Calculated properties

DFT (r2SCAN) gives the Ta-Ru-Sn compound Ta₂Ru₃Sn₂ (#160) a mean net atomic charge of Ta from Bader analysis of 1.33 e, a mean net atomic charge of Ru from Bader analysis of -1.08 e and a mean net atomic charge of Sn from Bader analysis of 0.29 e.
BEEF-vdW gives ordered NiSe₁.₅S₀.₅ (#12) (C2/m ordered phase, 42% dissimilar pairs) (remark: doubtful: it includes the strain energy of another functional's geometry) an E_f of -0.21 eV atom⁻¹.
DFT (r2SCAN) gives the Ca-Th-Ir compound Ca₂ThIr₂ (#139) a mass per unit volume of 8.99 g/cm3, an energy above the convex hull of competing phases of 95 meV atom⁻¹, a cohesive energy (E_coh) of 5.43 eV atom⁻¹ and a density of states at the Fermi energy of 0.59 per eV per atom.
DFT (r2SCAN) gives YRuBN (P4/nmm) a plasma frequency ωp of 4.87 eV, an RMS Fermi velocity of 5.96 ×10⁵ m/s, a ρλ of 12.9 ×10⁻¹⁶ Ω m², a minimum plasma energy ħω_p of 2.24 eV, a maximum plasma energy ħω_p of 5.76 eV and a resistivity–mean free path product along the best axis of 9.30 ×10⁻¹⁶ Ω m².
DFT (r2SCAN) gives the W-Ni-Rh-Ir compound WNiRhIr (#119) a B0 of 317 GPa.
DFT (r2SCAN) gives InAl2BN4 (P-42m) (remark: without LO-TO splitting) a highest Γ-point phonon frequency of 760 cm⁻¹.
r2SCAN+rVV10 predicts that bcc Na(111) deposited on rhombohedral Bi₂Te₃(0001) has a smallest cross-interface atomic separation of 2.91 angstrom.
r2SCAN shifted to the HSE06 gap predicts that cesium zinc aluminum fluoride (CsZnAlF₆) (#74) has a n(0) of 1.45, a clamped-ion dielectric permittivity ε(∞) of 2.10, a n at 589 nm of 1.46, a zero-frequency electronic birefringence Δn(0) of 0.002, a Δn(589 nm) of 0.002 and an Abbe number of 110.